Calculated properties

Q: What does VASP (PBEsol) give for Mg (A1 structure, Fm-3m)?
A: The share of {100} facets is 19.9 %, the average work function Φ$_{avg}$ is 3.82 eV, the spread of the work function Φ is 78 meV and the average surface stress f is 0.922 N/m.

Task: estimate the DFT code (PBE, five facets) result for PtIn$_2$ (C$_1$) for In richness = 0.8.
Answer: share of {100} facets 0.262 %, average work function Φ$_{avg}$ 4.03 eV, spread of the work function Φ 34 meV and average surface stress f -0.280 N/m